AlNaF4 in No. 5
functional: r2SCAN
volume of the conventional unit cell: 487.4 Å³
number of atoms in the cell: 36
volume per atom: 13.54 Å³